DFT results

crystal & space group & method & result \\
\hline
HgS & R3m & AM05 & volume of the unit cell (hexagonal axes, Z = 15) 780.5 Å³; volume per atom 26.02 Å³ \\
K$_{2}$TiAt$_{6}$ & P4/mnc, no. 128 & r²SCAN+rVV10 & unit cell volume 746.5 Å³; number of atoms in the cell 18; volume per atom 41.47 Å³ \\
VTaSi & No. 129 & r2SCAN & volume of the unit cell 87.07 Å³; number of atoms in the cell 6 \\
Be$_4$Hf$_3$C$_5$ & No. 166 & PBEsol & unit cell volume (hexagonal axes, Z = 3) 344.2 Å³; volume per atom 9.560 Å³ \\
chalcopyrite silver indium sulfide & No. 122 & PET-OMAD-S (machine-learned potential) & cell volume V (Z = 4) 382.3 Å³ \\
AlB5N4As2 & Cm & PET-OMAD-S (machine-learned potential) & cell volume 288.8 Å³; number of atoms in the cell 24; volume per atom 12.03 Å³ \\
HfLaSr$_2$O$_6$ & No. 12 & HSE06 & conventional cell volume 314.4 Å³; number of formula units Z 2 \\
Al$_2$In$_2$Sc$_3$N$_7$ & No. 160 & PET-OMAD-S (machine-learned potential) & cell volume (hexagonal axes) 450.5 Å³; number of atoms in the cell 42 \\